RPBE gives the magnesium hafnium nitride MgHf₃N₄ (Pm3̄m) (compare: mixture) a volume calculated with the RPBE functional of 11.68 Å³ per atom and an energy of formation E_f at the RPBE level of -1.400 eV atom⁻¹.